Calculated properties

With HSE06 with spin–orbit coupling, we obtain for valence-band holes in Sr2BN2Cl (Pnma, #62) a thermopower S with 1e+18 carriers/cm³ at 300 K of 684 μV K⁻¹, a thermopower S with 1e+19 carriers/cm³ at 300 K of 486 μV K⁻¹, a thermopower S with 1e+20 carriers/cm³ at 300 K of 291 μV K⁻¹ and a thermopower S with 1e+21 carriers/cm³ at 300 K of 112 μV K⁻¹. Calculations on n-type carriers in Hg2ZnS3 (P3m1, #156) with HSE06 with spin–orbit coupling yield a thermopower S with 1e+18 carriers/cm³ at 300 K of -213 μV K⁻¹, a thermopower S with 1e+19 carriers/cm³ at 300 K of -72 μV K⁻¹ and a thermopower S with 1e+20 carriers/cm³ at 300 K of -22 μV K⁻¹. Calculations on electrons in La2Si2O7 (P1) with r2SCAN with spin–orbit coupling (remark: The electrons are so heavy that they may hop rather than move in bands, which the calculation assumes) yield a thermopower S with 1e+18 carriers/cm³ at 300 K of -712 μV K⁻¹, a thermopower S with 1e+19 carriers/cm³ at 300 K of -514 μV K⁻¹, a thermopower S with 1e+20 carriers/cm³ at 300 K of -316 μV K⁻¹ and a thermopower S with 1e+21 carriers/cm³ at 300 K of -117 μV K⁻¹. Calculations on valence-band holes in Ti3GeO8 (C222, #21) with HSE06 with spin–orbit coupling yield a thermopower S with 1e+18 carriers/cm³ at 300 K of 714 μV K⁻¹, a thermopower S with 1e+19 carriers/cm³ at 300 K of 516 μV K⁻¹, a thermopower S with 1e+20 carriers/cm³ at 300 K of 320 μV K⁻¹ and a thermopower S with 1e+21 carriers/cm³ at 300 K of 141 μV K⁻¹. With r2SCAN with spin–orbit coupling, we obtain for n-type carriers in RbSbO2 (C2/c, #15) a thermopower S with 1e+18 carriers/cm³ at 300 K of -499 μV K⁻¹, a thermopower S with 1e+19 carriers/cm³ at 300 K of -302 μV K⁻¹, a thermopower S with 1e+20 carriers/cm³ at 300 K of -124 μV K⁻¹ and a thermopower S with 1e+21 carriers/cm³ at 300 K of -30 μV K⁻¹. Calculations on n-type carriers in zircon ScVO4 with HSE06 with spin–orbit coupling yield a thermopower S with 1e+18 carriers/cm³ at 300 K of -504 μV K⁻¹, a thermopower S with 1e+19 carriers/cm³ at 300 K of -308 μV K⁻¹, a thermopower S with 1e+20 carriers/cm³ at 300 K of -132 μV K⁻¹ and a thermopower S with 1e+21 carriers/cm³ at 300 K of -35 μV K⁻¹. Calculations on n-type carriers in PbTi4(PO4)6 (R-3, #148) with HSE06 with spin–orbit coupling (remark: The electrons are so heavy that they may hop rather than move in bands, which the calculation assumes) yield a thermopower S with 1e+18 carriers/cm³ at 300 K of -814 μV K⁻¹, a thermopower S with 1e+19 carriers/cm³ at 300 K of -616 μV K⁻¹, a thermopower S with 1e+20 carriers/cm³ at 300 K of -418 μV K⁻¹ and a thermopower S with 1e+21 carriers/cm³ at 300 K of -225 μV K⁻¹. With HSE06 with spin–orbit coupling, we obtain for n-type carriers in Mg(HSeO3)2 (P2_1/c, #14) a thermopower S with 1e+18 carriers/cm³ at 300 K of -578 μV K⁻¹, a thermopower S with 1e+19 carriers/cm³ at 300 K of -381 μV K⁻¹, a thermopower S with 1e+20 carriers/cm³ at 300 K of -194 μV K⁻¹ and a thermopower S with 1e+21 carriers/cm³ at 300 K of -63 μV K⁻¹.